compound & symmetry & case & lab value & functional & remark & result \\
\hline
SnThCsP3 & Cmcm & - & - & DD-r²SCANH with spin-orbit coupling & - & theoretical electronic band gap 1.40 eV \\
Hf2TiIr2In3 & Amm2 & - & - & r²SCAN & - & Ti quadrupolar coupling constant C_Q (absolute value) 29.1 MHz; highest ν_NQR(Ti) 6.14 MHz \\
NbLuCa2O6 & P21/c & n-type carriers & - & r²SCAN + spin-orbit coupling & - & Seebeck coefficient α for a doping density of 1e+18/cm³ at 600 K -717 μV K⁻¹; Seebeck coefficient α for a doping density of 1e+19/cm³ at 600 K -520 μV K⁻¹; Seebeck coefficient α for a doping density of 1e+20/cm³ at 600 K -330 μV K⁻¹; Seebeck coefficient α for a doping density of 1e+21/cm³ at 600 K -165 μV K⁻¹ \\
AlRuTa & I4mm & - & - & PET-MAD-S 1.6 (machine-learned potential) & - & modulus of rigidity (Hill average) 95.64 GPa; Hill-averaged Young's modulus 243.0 GPa; elastic stiffness coefficient c11 321.2 GPa; elastic stiffness coefficient c12 126.7 GPa; elastic stiffness coefficient c13 113.3 GPa; elastic stiffness coefficient c33 250.9 GPa \\
Ta3Bi7O18 & C2/m & - & - & HSE06 & - & theoretical electronic band gap 3.55 eV \\
AlGaSc2N4 & P4/mmm & under 4.5 GPa pressure & - & GGA-PBEsol & without LO-TO splitting & highest optical phonon frequency at Γ 740 cm^-1 \\
wurtzite GaN & P63mc & As on N's site next to a vacancy of Ga & - & r²SCAN & As_N–v_Ga can rearrange into a lower defect & association energy (As_N^0 + Va_Ga^1- -> (As_N–Va_Ga)^1-, positive means attraction) 3.21 eV; association energy (As_N^0 + Va_Ga^2- -> (As_N–Va_Ga)^2-, positive means attraction) 2.59 eV; association energy (As_N^0 + Va_Ga^3- -> (As_N–Va_Ga)^3-, positive means attraction) 1.77 eV \\
AlPtTiLi & F-43m & - & - & HSE06 & - & theoretical electronic band gap 1.69 eV \\
Al2ZnY & Cmcm & - & - & r²SCAN & - & reflectivity for light of wavelength 450 nm 60 %; reflectivity for light of wavelength 550 nm 58 %; reflectivity for light of wavelength 633 nm 58 %; reflectivity for light of wavelength 650 nm 58 % \\
ilmenite-type SnMnO3 & - & temperature: 300 K & - & r²SCAN+U & - & a-axis κ_ph within one 100 nm crystallite 5.5 W/m-K; b-axis lattice thermal conductivity of a single 100 nm grain 5.5 W/m-K; grain-interior phonon thermal conductivity parallel to c at 100 nm grain size 4.0 W/m-K \\
Bi2Rh2La & P4/nmm & - & - & r²SCAN & - & ħω_p 3.60 eV; rms Fermi velocity ⟨v_F²⟩^(1/2) 4.62 ×10⁵ m/s; figure of merit ρ_0λ 18.7 ×10⁻¹⁶ Ω m²; lowest plasma frequency ω_p 2.79 eV; ω_p,max 3.94 eV; resistivity–mean free path product along the best axis 15.8 ×10⁻¹⁶ Ω m² \\
InZnSrBa & F-43m & - & - & r²SCAN & - & absorptive part of the interband relative permittivity at 3 eV 4.5; absorptive part of the interband relative permittivity at 5 eV 4.2 \\
IrPbCsH6 & P3m1 & - & - & GGA-PBEsol & - & bulk modulus B_0 21 GPa \\
YSc6Zr2 & P-6m2 & - & - & r²SCAN & - & Y 4d partial density of states at the Fermi level per eV per Y atom 0.61; Sc 3d partial density of states at the Fermi level per eV per Sc atom 0.68; Zr 4d partial density of states at the Fermi level per eV per Zr atom 1.03 \\
Y3C4 & P4/mnc & - & - & r²SCAN & metallic, and in good metals electrons carry most of the heat & B/G 1.59; compressional wave velocity 6.66 km/s; v_t 3.90 km/s; mean acoustic wave velocity 4.32 km/s; characteristic Debye temperature Θ 521 K; minimal lattice thermal conductivity (k_min) 1.3 W/m-K \\
As2TeSe6 & C2/m & - & - & r²SCAN+rVV10 & - & absorptive part of the interband relative permittivity at 0.5 eV 3.4; absorptive part of the interband relative permittivity at 0.75 eV 2.8; absorptive part of the interband relative permittivity at 1 eV 6.7; absorptive part of the interband relative permittivity at 1.25 eV 6.5; absorptive part of the interband relative permittivity at 1.5 eV 3.7; absorptive part of the interband relative permittivity at 2 eV 7.6 \\
cuprite Cu2O & - & Na-Zn pair (Na_Cu–Zn_Cu) & - & HSE06 & - & total magnetization for charge state q = +1 0 Bohr magnetons; total magnetization for charge state q = 0 1 Bohr magnetons; total magnetization for charge state q = -1 0 Bohr magnetons \\
Ga4SbAs3 & P-43m & - & GaAs0.75Sb0.25 (alloy, F-43m): band gap 1.08 eV (film, 300 K, photoemission) & HSE06 & - & theoretical electronic band gap 0.83 eV \\
Nb3Bi2Te5 & I-43m & temperature: 600, bands: hse06, carriers: electrons, doping: 19 & - & AMSET without the carriers' screening of phonons (r²SCAN's bands fitted to HSE06's, with spin-orbit coupling) & - & μ_e (AMSET, 600 K) 12 cm² V⁻¹ s⁻¹; electron mobility μ_e at 600 K along the second-highest-mobility axis (AMSET) 12 cm² V⁻¹ s⁻¹; polar optical phonon (POP) fraction of intrinsic electron scattering at 600 K 92 %; intrinsic electron–polar-phonon scattering rate at 600 K 34.8 per ps; electron drift mobility μ computed using AMSET at a carrier density of 10¹⁹ cm⁻³ and 600 K 8 cm² V⁻¹ s⁻¹; AMSET n-type conductivity at 600 K for n = 10¹⁹ cm⁻³ 12 S/cm \\
cubic HfO2 (110)/tetragonal ZnGa2S4 (100) interface & - & - & - & r²SCAN+rVV10 & - & interface separation energy 0.312 J/m2; minimum distance across the interface d_min 2.80 Å; interfacial dipole energy 0.393 eV \\
Bi3TeBr7 & P3m1 & - & - & r²SCAN+rVV10 & - & shortest Bi–Br distance 2.89 Å; shortest Bi–Te distance 3.01 Å \\
Ag2LuErO4 & P-3m1 & - & - & HSE06 & 4f levels left out & theoretical direct gap E_g^dir 4.09 eV \\
GaIn3N4 & Cm & vacant Ga site (Va_Ga) & - & r²SCAN with HSE06 band edges & - & ZPL (e⁻ capture at q = +2) 0.57 eV; reorganisation energy λ for electron capture by a centre of charge +2 0.42 eV; ⟨ħω⟩ (e⁻ capture, initial q = +2) 52 meV; classical electron capture barrier ΔE_b (initial charge +2) 0.01 eV \\
WMg3N3 & Cmcm & hole carriers & - & r²SCAN + spin-orbit coupling & The undoped crystal's own electrons and holes change the coefficient by 10 μV/K or more up to 10²⁰ per cm³ at 300 K, up to 10²⁰ at 600 K and up to 10²¹ at 900 K, and the second set's often at heavier doping and lower temperature too. Those values, of which some even have their sign reversed, hang on the overlap, and on giving electrons and holes the same relaxation time. r2SCAN can close a real gap & Seebeck coefficient α for a doping density of 1e+18/cm³ at 900 K -5 μV K⁻¹; Seebeck coefficient α for a doping density of 1e+19/cm³ at 900 K -5 μV K⁻¹; Seebeck coefficient α for a doping density of 1e+20/cm³ at 900 K -4 μV K⁻¹; Seebeck coefficient α for a doping density of 1e+21/cm³ at 900 K -14 μV K⁻¹ \\